PbCuCmSe3 (Cmcm) by r2SCAN+rVV10 -> total magnetic moment 0.00 μB per formula unit
orthorhombic Ba₃CmSe₇ (Imm2) by r2SCAN+rVV10 -> total magnetic moment 6 μB per formula unit, magnetic polarization J 0.20 T, spin polarization at the Fermi level 94 %
Ba2CmMoO6 (P-1) by r2SCAN+U -> total magnetic moment 0.00 μB per formula unit
rhombohedral CsCmTe₂ (R-3m) by r2SCAN+rVV10 -> total magnetic moment 0.00 μB per formula unit
trigonal Cm₂O₂Se (P-3m1) by r²SCAN -> total magnetic moment 0.00 μB per formula unit
hexagonal CmPtAs (P-6m2) by r²SCAN -> total magnetic moment 7.13 μB per formula unit, magnetic polarization J 1.31 T, spin polarization at the Fermi level 28 %